ScAsS3 in Pnma, #62
functional: r²SCAN+rVV10
unit cell volume (Z = 4): 446.4 Å³